Computed values

1. Ru$_{2}$Si$_{3}$ (I4/mmm): LDA conventional cell volume 126.2 Å³, number of atoms in the cell 10
2. Sc2GeSe (R-3m): r2SCAN cell volume (hexagonal axes) 250.8 Å³, number of atoms in the cell 12, volume per atom 20.90 Å³
3. 6H-SiC (P63mc): PET-OMat-S (machine-learned potential) unit cell volume 125.8 Å³, number of atoms in the cell 12
4. BaAg$_{2}$O$_{2}$ (I4$_{1}$/amd): MACE-MPA-0 (machine-learned potential) unit cell volume (20 atoms) 394.7 Å³